First-principles data

## BaO-terminated BaZrO₃(001) (cubic perovskite type)–Ag(111) interface
r²SCAN+rVV10 results
remark: this method failed a lab check: a work of adhesion's change between two substrates
work of interfacial separation per unit area: 0.59 J/m²
interfacial work of adhesion (bounded above by 2γ of the metal): 0.59 J/m²
θc: 122 degrees

## RbCuCrTe₂S [No. 11]
r²SCAN+rVV10 results
enthalpy of formation: -0.72 eV per atom

## HfTi₂ [No. 189]
r2SCAN meta-GGA results
CIE L*: 82
a* value: 0.00
CIE b*: 1
CIELAB chroma C*: 1

## RuS2 [Pnnm]
r2SCAN meta-GGA results
bulk modulus B: 172 GPa